Simulation summary

At the vdW-DF3-opt2 level, trigonal Hf2NbTe6 (P-31m) shows a unit cell volume of 256.6 Å³ and a number of formula units Z of 1.
According to r2SCAN, rhombohedral K4NbSb3O12 (R-3m) has a volume of the conventional unit cell (hexagonal axes, Z = 3) of 873.6 Å³ and a volume per atom of 14.56 Å³.
At the HSE06 level, tetragonal V5Fe (P4/mmm) shows a unit cell volume of 74.39 Å³ and a number of formula units Z of 1.
According to r2SCAN, monoclinic Ca5S4Se (C2/m) has a unit cell volume of 475.8 Å³ and a number of formula units Z of 2.
At the GFN1-xTB (tight binding) level, GaAs (P63/mmc) shows a unit cell volume of 79.23 Å³ and a number of formula units Z of 2.
According to PET-OMat-S+D3(BJ) (machine-learned potential), rhombohedral ScAlCl6 (R3) has a unit cell volume (hexagonal axes) of 575.7 Å³ and a number of atoms in the cell of 24.
At the MACE-MPA-0 (machine-learned potential) level, trigonal NbSi3C2Ge2 (P3m1) shows a volume of the conventional unit cell of 115.8 Å³, a number of atoms in the cell of 8 and a volume per atom of 14.48 Å³.
According to PBEsol, rhombohedral In3IrO6 (R-3) has a cell volume V (hexagonal axes, 60 atoms) of 759.2 Å³.